| Formula | Symmetry | Functional | Result |
|---|---|---|---|
| Cu1 In1 Ni2 | P4/mmm | LDA | unit cell volume (4 atoms) 49.48 Å³ |
| Ga1 In1 Te2 | P3̄m1 | PET-OMAD-S+D3(BJ) (machine-learned potential) | volume of the conventional unit cell (16 atoms) 484.9 Å³ |
| O3 P2 | P2₁/c | r2SCAN+rVV10 | conventional cell volume 279.4 Å³; number of atoms in the cell 20 |
| Se4 Te2 Zr3 | P3̄m1 | rev-vdW-DF2 | cell volume (9 atoms) 247.7 Å³; volume per atom 27.52 Å³ |